DFT results

K3VTe4 (space group I-43m); hybrid DFT (HSE06); unit-cell parameter a 8.522 Å; density 3.642 g/cm3; ⟨dNN⟩ 2.865 Å